With hybrid DFT (HSE06), we obtain for N on As's site next to O on As's site in zinc-blende GaAs [F-43m] a binding energy (positive if they attract) (N_As(0) + O_As(+1) → N_As–O_As(+1)) of 0.23 eV. Calculations on a zinc divacancy (VZn–VZn) in monoclinic InGaZnO4 [P2/m, no. 10] (an ordered alloy) with DFT (r2SCAN) (remark: v_Zn–v_Zn(-4) may not be converged; v_Zn–v_Zn can rearrange into a lower defect) yield a binding energy (positive if they attract) (v_Zn(-2) + v_Zn(-2) → v_Zn–v_Zn(-4)) of -1.32 eV. With DFT (r2SCAN), we obtain for the sulfur–nitrogen complex (S_O–N_i) in baddeleyite-type HfO2 (remark: S_O–N_i(+1) can rearrange into a lower defect; S_O–N_i can rearrange into a lower defect; N_i can rearrange into a lower defect; a level of S_O–N_i may be missing) a binding energy (positive if they attract) (S_O(0) + N_i(+1) → S_O–N_i(+1)) of 1.23 eV. With hybrid DFT (HSE06), we obtain for Hf on In's site next to W on In's site in bixbyite In2O3 [Ia-3] (remark: Hf_In–W_In(+4) may not be converged) a binding energy (positive if they attract) (Hf_In(+1) + W_In(+3) → Hf_In–W_In(+4)) of -0.93 eV. With hybrid DFT (HSE06), we obtain for F on C's site next to a vacancy of Si in 4H-SiC [P63mc] (remark: v_Si can rearrange into a lower defect) a binding energy (positive if they attract) (F_C(+2) + v_Si(0) → F_C–v_Si(+2)) of 4.13 eV, a binding energy (positive if they attract) (F_C(+1) + v_Si(0) → F_C–v_Si(+1)) of 4.41 eV, a binding energy (positive if they attract) (F_C(+1) + v_Si(-1) → F_C–v_Si(0)) of 3.98 eV, a binding energy (positive if they attract) (F_C(+1) + v_Si(-2) → F_C–v_Si(-1)) of 4.37 eV, a binding energy (positive if they attract) (F_C(+1) + v_Si(-3) → F_C–v_Si(-2)) of 4.35 eV and a binding energy (positive if they attract) (F_C(0) + v_Si(-3) → F_C–v_Si(-3)) of 4.37 eV. Calculations on the calcium–lanthanum complex (CaZr–LaZr) in monoclinic ZrO2 with PBE0 (remark: the host may rearrange around Ca_Zr–La_Zr(0); the host may rearrange around Ca_Zr(0)) yield a binding energy (positive if they attract) (Ca_Zr(0) + La_Zr(0) → Ca_Zr–La_Zr(0)) of 0.75 eV. Calculations on the hydrogen–oxygen complex (H_i–O_i) in corundum (Al2O3) with hybrid DFT (HSE06) (remark: the host may rearrange around H_i–O_i(-3)) yield a binding energy (positive if they attract) (Fermi level at the conduction band's bottom) of -0.25 eV. With DFT (r2SCAN), we obtain for a hafnium–oxygen divacancy (VHf–VO) in hafnon (HfSiO4) (remark: the host may rearrange around v_Hf–v_O(+2)) a binding energy (positive if they attract) (v_Hf(0) + v_O(+2) → v_Hf–v_O(+2)) of 1.82 eV. Calculations on the bismuth–selenium complex (BiSi–SeSi) in Si-I with hybrid DFT (HSE06) yield a binding energy (positive if they attract) (Fermi level at the valence band's top) of -0.48 eV, a binding energy (positive if they attract) (Fermi level at mid-gap) of 0.63 eV, a binding energy (positive if they attract) (Fermi level at the conduction band's bottom) of 1.05 eV and a binding energy (positive if they attract) (between neutral defects) of 1.05 eV. Calculations on the calcium–vacancy complex (CaAl–VAl) in wurtzite AlN [P6_3mc, no. 186] with hybrid DFT (HSE06) (remark: Ca_Al–v_Al can rearrange into a lower defect; v_Al can rearrange into a lower defect) yield a binding energy (positive if they attract) (Ca_Al(-1) + v_Al(-1) → Ca_Al–v_Al(-2)) of -0.07 eV and a binding energy (positive if they attract) (Ca_Al(-1) + v_Al(-2) → Ca_Al–v_Al(-3)) of -0.34 eV. With hybrid DFT (HSE06), we obtain for the germanium–hafnium complex (GeSi–HfSi) in β-Si3N4 a binding energy (positive if they attract) (Ge_Si(0) + Hf_Si(0) → Ge_Si–Hf_Si(0)) of -0.06 eV and a binding energy (positive if they attract) (Ge_Si(-2) + Hf_Si(0) → Ge_Si–Hf_Si(-2)) of 0.66 eV. With DFT (r2SCAN), we obtain for the carbon–carbon complex (CO–CO) in beta-Ga2O3 [C2/m, no. 12] (remark: C_O–C_O(+4) may not be converged; the host may rearrange around C_O–C_O(+4)) a binding energy (positive if they attract) (C_O(0) + C_O(+4) → C_O–C_O(+4)) of 2.31 eV. With hybrid DFT (HSE06), we obtain for the aluminum–lanthanum complex (AlSi–LaZr) in zircon (ZrSiO4) a binding energy (positive if they attract) (Fermi level at mid-gap) of -0.43 eV, a binding energy (positive if they attract) (Fermi level at the host's own trapped electron's level) of -0.43 eV and a binding energy (positive if they attract) (between neutral defects) of 0.14 eV. Calculations on the carbon–tin complex (CSi–SnSi) in α-quartz SiO2 [P3_221, no. 154] with DFT (r2SCAN) yield a binding energy (positive if they attract) (C_Si(+1) + Sn_Si(0) → C_Si–Sn_Si(+1)) of 0.57 eV and a binding energy (positive if they attract) (C_Si(0) + Sn_Si(0) → C_Si–Sn_Si(0)) of 0.56 eV. With PBE0, we obtain for the tungsten–vacancy complex (WHf–VZr) in ordered Hf0.5Zr0.5O2 [Pc, no. 7] (an ordered alloy) (remark: v_Zr can rearrange into a lower defect; a level of W_Hf–v_Zr may be missing) a binding energy (positive if they attract) (W_Hf(+2) + v_Zr(-2) → W_Hf–v_Zr(0)) of 1.22 eV, a binding energy (positive if they attract) (W_Hf(+2) + v_Zr(-4) → W_Hf–v_Zr(-2)) of 1.83 eV, a binding energy (positive if they attract) (W_Hf(+1) + v_Zr(-4) → W_Hf–v_Zr(-3)) of 1.19 eV and a binding energy (positive if they attract) (W_Hf(0) + v_Zr(-4) → W_Hf–v_Zr(-4)) of 0.23 eV. With hybrid DFT (HSE06), we obtain for the carbon–oxygen complex (CB–ON) in cubic BN a binding energy (positive if they attract) (C_B(+1) + O_N(+1) → C_B–O_N(+2)) of -1.57 eV, a binding energy (positive if they attract) (C_B(0) + O_N(+1) → C_B–O_N(+1)) of 1.85 eV, a binding energy (positive if they attract) (C_B(-1) + O_N(+1) → C_B–O_N(0)) of 2.72 eV and a binding energy (positive if they attract) (C_B(-1) + O_N(0) → C_B–O_N(-1)) of 2.49 eV. Calculations on the carbon–gallium complex (CGe–GaGe) in diamond-cubic Ge [Fd-3m, no. 227] with hybrid DFT (HSE06) yield a binding energy (positive if they attract) (Fermi level at the valence band's top) of 0.33 eV, a binding energy (positive if they attract) (Fermi level at mid-gap) of 0.33 eV, a binding energy (positive if they attract) (Fermi level at the conduction band's bottom) of 0.33 eV and a binding energy (positive if they attract) (between neutral defects) of 0.33 eV.